DFT results

Task: estimate the HSE06 with spin–orbit coupling result for negative charge carriers (e⁻) in tetragonal HgAu2F8 (space group P4/mcc, no. 124).
Answer: S at carrier concentration 1e+18 cm⁻³ and T = 300 K -519 μV/K, S at carrier concentration 1e+19 cm⁻³ and T = 300 K -322 μV/K and S at carrier concentration 1e+20 cm⁻³ and T = 300 K -141 μV/K

Task: estimate the HSE06 with spin–orbit coupling result for holes in tetragonal Ag2InBSe4 (space group I-4, no. 82).
Answer: S at carrier concentration 1e+18 cm⁻³ and T = 300 K 614 μV/K, S at carrier concentration 1e+19 cm⁻³ and T = 300 K 418 μV/K, S at carrier concentration 1e+20 cm⁻³ and T = 300 K 236 μV/K and S at carrier concentration 1e+21 cm⁻³ and T = 300 K 92 μV/K

Task: estimate the HSE06 with spin–orbit coupling result for negative charge carriers (e⁻) in orthorhombic BaLaAgTeS2 (space group Cmcm, no. 63).
Answer: S at carrier concentration 1e+18 cm⁻³ and T = 300 K -496 μV/K, S at carrier concentration 1e+19 cm⁻³ and T = 300 K -299 μV/K, S at carrier concentration 1e+20 cm⁻³ and T = 300 K -118 μV/K and S at carrier concentration 1e+21 cm⁻³ and T = 300 K -24 μV/K

Q: What does r2SCAN with spin–orbit coupling give for holes in BaGaGeH (space group P3m1) (remark: The undoped crystal's own electrons and holes change the coefficient by 10 μV/K or more up to 10¹⁸ per cm³ at 600 K and up to 10¹⁹ at 900 K, and the second set's often at heavier doping and lower temperature too. Those values, of which some even have their sign reversed, hang on the gap, and on giving electrons and holes the same relaxation time. r2SCAN usually makes a gap too narrow. HSE06 gives these bands a gap of 0.81 eV)?
A: The S at carrier concentration 1e+18 cm⁻³ and T = 300 K is 400 μV/K, the S at carrier concentration 1e+19 cm⁻³ and T = 300 K is 224 μV/K, the S at carrier concentration 1e+20 cm⁻³ and T = 300 K is 99 μV/K and the S at carrier concentration 1e+21 cm⁻³ and T = 300 K is 44 μV/K.

Task: estimate the HSE06 with spin–orbit coupling result for holes in cubic TiP2O7 (space group Pa-3, no. 205) (remark: The holes are so heavy that they may hop rather than move in bands, which the calculation assumes).
Answer: S at carrier concentration 1e+18 cm⁻³ and T = 300 K 793 μV/K, S at carrier concentration 1e+19 cm⁻³ and T = 300 K 595 μV/K, S at carrier concentration 1e+20 cm⁻³ and T = 300 K 396 μV/K and S at carrier concentration 1e+21 cm⁻³ and T = 300 K 196 μV/K

Q: What does HSE06 with spin–orbit coupling give for electrons in LiMgN (space group Pnma)?
A: The S at carrier concentration 1e+18 cm⁻³ and T = 300 K is -454 μV/K, the S at carrier concentration 1e+19 cm⁻³ and T = 300 K is -266 μV/K, the S at carrier concentration 1e+20 cm⁻³ and T = 300 K is -112 μV/K and the S at carrier concentration 1e+21 cm⁻³ and T = 300 K is -29 μV/K.

Task: estimate the HSE06 with spin–orbit coupling result for holes in Cs3CdCl5 (space group I4/mcm) (remark: The holes are so heavy that they may hop rather than move in bands, which the calculation assumes).
Answer: S at carrier concentration 1e+18 cm⁻³ and T = 300 K 761 μV/K, S at carrier concentration 1e+19 cm⁻³ and T = 300 K 563 μV/K, S at carrier concentration 1e+20 cm⁻³ and T = 300 K 364 μV/K and S at carrier concentration 1e+21 cm⁻³ and T = 300 K 160 μV/K

Task: estimate the r2SCAN with spin–orbit coupling result for holes in rhombohedral LuBiO2 (space group R-3m, no. 166) (remark: The undoped crystal's own electrons and holes change the coefficient by 10 μV/K or more up to 10²¹ per cm³ at 300 K, up to 10²¹ at 600 K and up to 10²¹ at 900 K, and the second set's often at heavier doping and lower temperature too. Those values, of which some even have their sign reversed, hang on the overlap, and on giving electrons and holes the same relaxation time. r2SCAN can close a real gap. HSE06 gives these bands no gap).
Answer: S at carrier concentration 1e+18 cm⁻³ and T = 300 K -3 μV/K, S at carrier concentration 1e+19 cm⁻³ and T = 300 K -3 μV/K, S at carrier concentration 1e+20 cm⁻³ and T = 300 K -3 μV/K and S at carrier concentration 1e+21 cm⁻³ and T = 300 K 0 μV/K

Task: estimate the HSE06 with spin–orbit coupling result for negative charge carriers (e⁻) in triclinic Lu3TaO7 (space group P-1, no. 2).
Answer: S at carrier concentration 1e+18 cm⁻³ and T = 300 K -644 μV/K, S at carrier concentration 1e+19 cm⁻³ and T = 300 K -446 μV/K, S at carrier concentration 1e+20 cm⁻³ and T = 300 K -248 μV/K and S at carrier concentration 1e+21 cm⁻³ and T = 300 K -71 μV/K

Q: What does HSE06 with spin–orbit coupling give for holes in orthorhombic Mg3Sn2O7 (space group Cmc21, no. 36) (remark: The holes are so heavy that they may hop rather than move in bands, which the calculation assumes)?
A: The S at carrier concentration 1e+18 cm⁻³ and T = 300 K is 798 μV/K, the S at carrier concentration 1e+19 cm⁻³ and T = 300 K is 600 μV/K, the S at carrier concentration 1e+20 cm⁻³ and T = 300 K is 402 μV/K and the S at carrier concentration 1e+21 cm⁻³ and T = 300 K is 205 μV/K.

Task: estimate the HSE06 with spin–orbit coupling result for negative charge carriers (e⁻) in 1T-PtSe2 (space group P-3m1, no. 164).
Answer: S at carrier concentration 1e+18 cm⁻³ and T = 300 K -105 μV/K, S at carrier concentration 1e+19 cm⁻³ and T = 300 K -147 μV/K, S at carrier concentration 1e+20 cm⁻³ and T = 300 K -120 μV/K and S at carrier concentration 1e+21 cm⁻³ and T = 300 K -79 μV/K

Task: estimate the HSE06 with spin–orbit coupling result for negative charge carriers (e⁻) in orthorhombic ordered CdTe0.75S0.25 (space group Pmm2, no. 25).
Answer: S at carrier concentration 1e+18 cm⁻³ and T = 300 K -220 μV/K, S at carrier concentration 1e+19 cm⁻³ and T = 300 K -75 μV/K and S at carrier concentration 1e+20 cm⁻³ and T = 300 K -21 μV/K

Q: What does HSE06 with spin–orbit coupling give for holes in NaNbS2 (space group P63/mmc)?
A: The S at carrier concentration 1e+18 cm⁻³ and T = 300 K is 429 μV/K, the S at carrier concentration 1e+19 cm⁻³ and T = 300 K is 236 μV/K and the S at carrier concentration 1e+21 cm⁻³ and T = 300 K is 44 μV/K.

Q: What does HSE06 with spin–orbit coupling give for holes in cubic K2B6H6 (space group Fm-3m, no. 225) (remark: The holes are so heavy that they may hop rather than move in bands, which the calculation assumes)?
A: The S at carrier concentration 1e+18 cm⁻³ and T = 300 K is 811 μV/K, the S at carrier concentration 1e+19 cm⁻³ and T = 300 K is 612 μV/K, the S at carrier concentration 1e+20 cm⁻³ and T = 300 K is 414 μV/K and the S at carrier concentration 1e+21 cm⁻³ and T = 300 K is 216 μV/K.

Q: What does HSE06 with spin–orbit coupling give for holes in AgBSe2 (space group P-1)?
A: The S at carrier concentration 1e+18 cm⁻³ and T = 300 K is 515 μV/K, the S at carrier concentration 1e+19 cm⁻³ and T = 300 K is 320 μV/K, the S at carrier concentration 1e+20 cm⁻³ and T = 300 K is 146 μV/K and the S at carrier concentration 1e+21 cm⁻³ and T = 300 K is 46 μV/K.

Q: What does HSE06 with spin–orbit coupling give for holes in orthorhombic Sr2MgBiSb (space group Cmc21, no. 36)?
A: The S at carrier concentration 1e+18 cm⁻³ and T = 300 K is 452 μV/K, the S at carrier concentration 1e+19 cm⁻³ and T = 300 K is 261 μV/K, the S at carrier concentration 1e+20 cm⁻³ and T = 300 K is 109 μV/K and the S at carrier concentration 1e+21 cm⁻³ and T = 300 K is 19 μV/K.

Q: What does r2SCAN with spin–orbit coupling give for holes in monoclinic IrBiAs (space group P21/c, no. 14) (remark: The undoped crystal's own electrons and holes change the coefficient by 10 μV/K or more up to 10¹⁸ per cm³ at 300 K, up to 10²⁰ at 600 K and up to 10²⁰ at 900 K, and the second set's often at heavier doping and lower temperature too. Those values hang on the gap, and on giving electrons and holes the same relaxation time. r2SCAN usually makes a gap too narrow. HSE06 gives these bands a gap of 0.35 eV)?
A: The S at carrier concentration 1e+18 cm⁻³ and T = 300 K is 207 μV/K, the S at carrier concentration 1e+19 cm⁻³ and T = 300 K is 275 μV/K, the S at carrier concentration 1e+20 cm⁻³ and T = 300 K is 124 μV/K and the S at carrier concentration 1e+21 cm⁻³ and T = 300 K is 43 μV/K.

Q: What does HSE06 with spin–orbit coupling give for negative charge carriers (e⁻) in tetragonal CuAuIn2Se4 (space group I-42m, no. 121)?
A: The S at carrier concentration 1e+18 cm⁻³ and T = 300 K is -121 μV/K and the S at carrier concentration 1e+19 cm⁻³ and T = 300 K is -44 μV/K.

Q: What does r2SCAN with spin–orbit coupling give for electrons in SrO2 (space group I4/mmm)?
A: The S at carrier concentration 1e+18 cm⁻³ and T = 300 K is -450 μV/K, the S at carrier concentration 1e+19 cm⁻³ and T = 300 K is -256 μV/K, the S at carrier concentration 1e+20 cm⁻³ and T = 300 K is -96 μV/K and the S at carrier concentration 1e+21 cm⁻³ and T = 300 K is -92 μV/K.

Q: What does HSE06 with spin–orbit coupling give for holes in orthorhombic LaSb3O9 (space group Cmcm, no. 63)?
A: The S at carrier concentration 1e+18 cm⁻³ and T = 300 K is 637 μV/K, the S at carrier concentration 1e+19 cm⁻³ and T = 300 K is 439 μV/K, the S at carrier concentration 1e+20 cm⁻³ and T = 300 K is 243 μV/K and the S at carrier concentration 1e+21 cm⁻³ and T = 300 K is 65 μV/K.

Q: What does r2SCAN with spin–orbit coupling give for holes in CsPbF3 (space group R3c)?
A: The S at carrier concentration 1e+18 cm⁻³ and T = 300 K is 456 μV/K, the S at carrier concentration 1e+19 cm⁻³ and T = 300 K is 261 μV/K, the S at carrier concentration 1e+20 cm⁻³ and T = 300 K is 95 μV/K and the S at carrier concentration 1e+21 cm⁻³ and T = 300 K is 28 μV/K.

Task: estimate the r2SCAN with spin–orbit coupling result for negative charge carriers (e⁻) in triclinic C2H9NO6P2 (space group P-1, no. 2).
Answer: S at carrier concentration 1e+18 cm⁻³ and T = 300 K -459 μV/K, S at carrier concentration 1e+19 cm⁻³ and T = 300 K -265 μV/K, S at carrier concentration 1e+20 cm⁻³ and T = 300 K -102 μV/K and S at carrier concentration 1e+21 cm⁻³ and T = 300 K -21 μV/K

Q: What does HSE06 with spin–orbit coupling give for holes in triclinic C26H32N4O8Zn (space group P-1, no. 2) (remark: The holes are so heavy that they may hop rather than move in bands, which the calculation assumes)?
A: The S at carrier concentration 1e+18 cm⁻³ and T = 300 K is 696 μV/K, the S at carrier concentration 1e+19 cm⁻³ and T = 300 K is 498 μV/K, the S at carrier concentration 1e+20 cm⁻³ and T = 300 K is 297 μV/K and the S at carrier concentration 1e+21 cm⁻³ and T = 300 K is 71 μV/K.

Q: What does r2SCAN with spin–orbit coupling give for electrons in Ba3Sn2O7 (space group Cmmm)?
A: The S at carrier concentration 1e+18 cm⁻³ and T = 300 K is -355 μV/K, the S at carrier concentration 1e+19 cm⁻³ and T = 300 K is -170 μV/K and the S at carrier concentration 1e+20 cm⁻³ and T = 300 K is -49 μV/K.